Calculated properties

crystal  symmetry  method  result
HfCu2In  Fm-3m, No. 225  rMS-RPBEl  cell volume V 256.0 Å³; number of atoms in the cell 16; volume per atom 16.00 Å³
gamma-titanium monoaluminide  P4/mmm, No. 123  DFT-PBEsol  volume of the unit cell (Z = 1) 31.55 Å³